Calculated properties

Q: What does r2SCAN+rVV10 give for Sr2MnSbSe5 [Cmc2_1, No. 36]?
A: The manganese electric field gradient (V_zz) is 0.84 ×10²¹ V/m², the Mn quadrupolar asymmetry parameter η_Q is 0.37, the magnitude of the Mn quadrupole coupling constant is 6.72 MHz, the highest ν_NQR(Mn) is 1.97 MHz, the antimony electric field gradient (V_zz) is -11.1 ×10²¹ V/m² and the Sb quadrupolar asymmetry parameter η_Q is 0.00.

Task: estimate the r²SCAN result for GdNiGe [Pnma, No. 62].
Answer: gadolinium electric field gradient (V_zz) 4.64 ×10²¹ V/m², Gd quadrupolar asymmetry parameter η_Q 0.32, magnitude of the Gd quadrupole coupling constant 143 MHz, highest ν_NQR(Gd) 72.5 MHz, nickel electric field gradient (V_zz) 3.07 ×10²¹ V/m² and Ni quadrupolar asymmetry parameter η_Q 0.83

Task: estimate the r²SCAN result for Sc6BiAs3P2 [C2/m, No. 12].
Answer: bismuth electric field gradient (V_zz) -9.38 ×10²¹ V/m², Bi quadrupolar asymmetry parameter η_Q 0.82, magnitude of the Bi quadrupole coupling constant 95.7 MHz, highest ν_NQR(Bi) 15.1 MHz, phosphorus electric field gradient (V_zz) -0.39 ×10²¹ V/m² and P quadrupolar asymmetry parameter η_Q 0.16

Task: estimate the r²SCAN result for La2Cu4InAl3 [P-4m2, No. 115].
Answer: lanthanum electric field gradient (V_zz) 5.82 ×10²¹ V/m², La quadrupolar asymmetry parameter η_Q 0.13, magnitude of the La quadrupole coupling constant 29.0 MHz, highest ν_NQR(La) 6.20 MHz, indium electric field gradient (V_zz) -5.08 ×10²¹ V/m² and In quadrupolar asymmetry parameter η_Q 0.00